| compound | space group | method | result |
|---|---|---|---|
| orthorhombic Sr₂AgGeSi₂ | Fmmm | r2SCAN meta-GGA | N_4d(E_F) of Sr in states/(eV·Sr atom) 0.15; N_4d(E_F) of Ag in states/(eV·Ag atom) 0.011; N_4s(E_F) of Ge in states/(eV·Ge atom) 0.002; N_4p(E_F) of Ge in states/(eV·Ge atom) 0.085; N_3p(E_F) of Si in states/(eV·Si atom) 0.13 |
| NbPo2 | R3m | r2SCAN+rVV10 | N_4d(E_F) of Nb in states/(eV·Nb atom) 0.42; N_6p(E_F) of Po in states/(eV·Po atom) 0.093 |
| trigonal AlSb₂O₆ | P321 | r2SCAN meta-GGA | N_3p(E_F) of Al in states/(eV·Al atom) 0.018; N_5s(E_F) of Sb in states/(eV·Sb atom) 0.29; N_5p(E_F) of Sb in states/(eV·Sb atom) 0.028; N_2p(E_F) of O in states/(eV·O atom) 0.12 |
| tetragonal SrRhGe₂Si | I4mm | r2SCAN meta-GGA | N_4d(E_F) of Sr in states/(eV·Sr atom) 0.23; N_4d(E_F) of Rh in states/(eV·Rh atom) 0.38; N_4s(E_F) of Ge in states/(eV·Ge atom) 0.048; N_4p(E_F) of Ge in states/(eV·Ge atom) 0.24; N_3p(E_F) of Si in states/(eV·Si atom) 0.38 |
| SrRh2InSn | P4/nmm | r2SCAN meta-GGA | N_4d(E_F) of Sr in states/(eV·Sr atom) 0.35; N_4d(E_F) of Rh in states/(eV·Rh atom) 0.42; N_5s(E_F) of In in states/(eV·In atom) 0.067; N_5p(E_F) of In in states/(eV·In atom) 0.46; N_5s(E_F) of Sn in states/(eV·Sn atom) 0.049; N_5p(E_F) of Sn in states/(eV·Sn atom) 0.33 |
| tetragonal Ca₂PdGa₁₀ | I4/mmm | r2SCAN meta-GGA | N_3d(E_F) of Ca in states/(eV·Ca atom) 0.22; N_4d(E_F) of Pd in states/(eV·Pd atom) 0.090; N_4s(E_F) of Ga in states/(eV·Ga atom) 0.054; N_4p(E_F) of Ga in states/(eV·Ga atom) 0.23 |
| rhombohedral ordered TiSb₀.₅P₀.₅ | R3m | r2SCAN meta-GGA | N_3d(E_F) of Ti in states/(eV·Ti atom) 0.34; N_5s(E_F) of Sb in states/(eV·Sb atom) 0.001; N_5p(E_F) of Sb in states/(eV·Sb atom) 0.021; N_3p(E_F) of P in states/(eV·P atom) 0.008 |
| rhombohedral SrNiPdGa | R3m | r2SCAN meta-GGA | N_4d(E_F) of Sr in states/(eV·Sr atom) 0.33; N_3d(E_F) of Ni in states/(eV·Ni atom) 0.57; N_4d(E_F) of Pd in states/(eV·Pd atom) 0.22; N_4s(E_F) of Ga in states/(eV·Ga atom) 0.042; N_4p(E_F) of Ga in states/(eV·Ga atom) 0.52 |
| tetragonal Na₅Au₃ | I4/mcm | r2SCAN meta-GGA | N_5d(E_F) of Au in states/(eV·Au atom) 0.026 |
| orthorhombic Ba₂Pt₃ | Cmce | r2SCAN meta-GGA | N_5d(E_F) of Ba in states/(eV·Ba atom) 0.21; N_5d(E_F) of Pt in states/(eV·Pt atom) 0.16 |
| hexagonal LuPtP | P6̄m2 | r2SCAN meta-GGA | N_5d(E_F) of Lu in states/(eV·Lu atom) 0.46; N_4f(E_F) of Lu in states/(eV·Lu atom) 0.002; N_5d(E_F) of Pt in states/(eV·Pt atom) 0.18; N_3p(E_F) of P in states/(eV·P atom) 0.19 |
| La3Y | I4/mmm | r2SCAN meta-GGA | N_5d(E_F) of La in states/(eV·La atom) 1.42; N_4f(E_F) of La in states/(eV·La atom) 0.15; N_4d(E_F) of Y in states/(eV·Y atom) 1.29 |
| hexagonal YZn₅ | P6₃/mmc | r2SCAN meta-GGA | N_4d(E_F) of Y in states/(eV·Y atom) 0.74; N_3d(E_F) of Zn in states/(eV·Zn atom) 0.006 |
| La3Ag4Si2 | C2/m | r2SCAN meta-GGA | N_5d(E_F) of La in states/(eV·La atom) 0.47; N_4f(E_F) of La in states/(eV·La atom) 0.057; N_4d(E_F) of Ag in states/(eV·Ag atom) 0.024; N_3p(E_F) of Si in states/(eV·Si atom) 0.18 |
| monoclinic Pt₂Cu₅ | C2/m | r2SCAN meta-GGA | N_5d(E_F) of Pt in states/(eV·Pt atom) 0.34; N_3d(E_F) of Cu in states/(eV·Cu atom) 0.12 |
| CoRh2Ir | I4/mmm | r2SCAN meta-GGA | N_3d(E_F) of Co in states/(eV·Co atom) 1.17; N_4d(E_F) of Rh in states/(eV·Rh atom) 0.74; N_5d(E_F) of Ir in states/(eV·Ir atom) 0.62 |
| monoclinic NaV₂Cl₆ | C2/m | r2SCAN+U | N_3d(E_F) of V in states/(eV·V atom) 1.19; N_3p(E_F) of Cl in states/(eV·Cl atom) 0.065 |
| LaAu4In3 | R-3m | r2SCAN meta-GGA | N_5d(E_F) of La in states/(eV·La atom) 0.75; N_4f(E_F) of La in states/(eV·La atom) 0.10; N_5d(E_F) of Au in states/(eV·Au atom) 0.077; N_5s(E_F) of In in states/(eV·In atom) 0.064; N_5p(E_F) of In in states/(eV·In atom) 0.48 |
| Sb2AsSe | Cm | r2SCAN+rVV10 | N_5s(E_F) of Sb in states/(eV·Sb atom) 0.027; N_5p(E_F) of Sb in states/(eV·Sb atom) 0.38; N_4s(E_F) of As in states/(eV·As atom) 0.027; N_4p(E_F) of As in states/(eV·As atom) 0.13; N_4p(E_F) of Se in states/(eV·Se atom) 0.20 |
| tetragonal Ti₂FeRh₉ | P4/mmm | r2SCAN meta-GGA | N_3d(E_F) of Ti in states/(eV·Ti atom) 0.51; N_3d(E_F) of Fe in states/(eV·Fe atom) 0.44; N_4d(E_F) of Rh in states/(eV·Rh atom) 0.67 |
| tetragonal La₂RhPt₄Ga₃ | P4̄m2 | r2SCAN meta-GGA | N_5d(E_F) of La in states/(eV·La atom) 0.70; N_4f(E_F) of La in states/(eV·La atom) 0.10; N_4d(E_F) of Rh in states/(eV·Rh atom) 1.62; N_5d(E_F) of Pt in states/(eV·Pt atom) 0.31; N_4s(E_F) of Ga in states/(eV·Ga atom) 0.13; N_4p(E_F) of Ga in states/(eV·Ga atom) 0.43 |
| LaPdPtGa2 | P4/nmm | r2SCAN meta-GGA | N_5d(E_F) of La in states/(eV·La atom) 0.84; N_4f(E_F) of La in states/(eV·La atom) 0.096; N_4d(E_F) of Pd in states/(eV·Pd atom) 0.29; N_5d(E_F) of Pt in states/(eV·Pt atom) 0.23; N_4s(E_F) of Ga in states/(eV·Ga atom) 0.062; N_4p(E_F) of Ga in states/(eV·Ga atom) 0.61 |
| orthorhombic SrMg₅Ge₃ | Cmcm | r2SCAN meta-GGA | N_4d(E_F) of Sr in states/(eV·Sr atom) 0.018; N_4s(E_F) of Ge in states/(eV·Ge atom) 0.001; N_4p(E_F) of Ge in states/(eV·Ge atom) 0.063 |
| cubic CuPt₄Se₈ | F4̄3m | r2SCAN meta-GGA | N_3d(E_F) of Cu in states/(eV·Cu atom) 0.071; N_5d(E_F) of Pt in states/(eV·Pt atom) 0.43; N_4p(E_F) of Se in states/(eV·Se atom) 0.34 |